compound & symmetry & functional & remark & result \\
\hline
TiTa & Cmmm & PBEsol & - & cell volume (4 atoms) 68.00 Å³ \\
Cu2MoO5 & P-1 & r2SCAN & - & cell volume 175.0 Å³; number of atoms in the cell 16 \\
La2Zr2O7 & Fd-3m & r²SCANh & - & cell volume 1258 Å³; number of atoms in the cell 88; volume per atom 14.30 Å³ \\
K3NaSn3Se8 & P4/nbm & r2SCAN & - & cell volume 935.4 Å³; number of formula units Z 2; volume per atom 31.18 Å³ \\
Sr3SnRuO7 & I4mm & r2SCAN & - & cell volume (24 atoms) 327.6 Å³; volume per atom 13.65 Å³ \\
CsIrSe2 & P63/mmc & SOGGA11 & - & cell volume 207.4 Å³; number of formula units Z 2; volume per atom 25.93 Å³ \\
SrGe4Se5 & Immm & PBEsol & - & cell volume (Z = 2) 467.4 Å³; volume per atom 23.37 Å³ \\
Y4PtTe3 & Cmmm & LDA & - & cell volume 428.1 Å³; number of formula units Z 2 \\
NbW & P4/nmm & rSCAN & - & cell volume 67.14 Å³; number of formula units Z 2 \\
CaZn2H3O3F3 & Cm & PBEsol & - & cell volume 261.3 Å³; number of atoms in the cell 24 \\
CdSO4 & Cmcm & PBE & - & cell volume 313.7 Å³; number of formula units Z 4 \\
ZrV2S4Se2 & P-3m1 & rVV10 & - & cell volume 187.2 Å³; number of formula units Z 1 \\
ZrTiO4 & Pmc21 & PBE & - & cell volume 228.2 Å³; number of atoms in the cell 12 \\
Sn2SbTaO6 & Amm2 & rev-vdW-DF2 & - & cell volume 330.8 Å³; number of formula units Z 2 \\
Li3Al2Bi2 & C2/m & PBEsol & - & cell volume (Z = 2) 320.1 Å³; volume per atom 22.87 Å³ \\
K2CoCl4 & P21/m & r²SCAN+U & - & cell volume (Z = 2) 404.6 Å³; volume per atom 28.90 Å³ \\
PdCu3Ag5 & Imm2 & PBEsol & - & cell volume (18 atoms) 265.4 Å³ \\
Pb3SiCl2 & C2/m & HSE06 & - & cell volume (12 atoms) 373.1 Å³; volume per atom 31.09 Å³ \\
Pd4Ag5 & Immm & MACE-MPA-0 (machine-learned potential) & - & cell volume 301.6 Å³; number of formula units Z 2; volume per atom 16.76 Å³ \\
GaHfF7 & Pca21 & r²SCAN+rVV10 & - & cell volume (72 atoms) 859.0 Å³; volume per atom 11.93 Å³ \\
In3Ga2AsSb4 & R3m & SG4 & - & cell volume (hexagonal axes) 922.9 Å³; number of formula units Z 3 \\
Se & P3121 & PBE+D3(BJ) & - & cell volume 72.58 Å³; number of atoms in the cell 3; volume per atom 24.19 Å³ \\
ZnSc6S4 & Cmcm & r2SCAN & - & cell volume 828.5 Å³; number of formula units Z 4 \\
La8PdSn2 & C2/m & r2SCAN & doubtful: it relaxed to a cell whose proportions differ from the given one's by over 8% & cell volume (Z = 2) 718.9 Å³ \\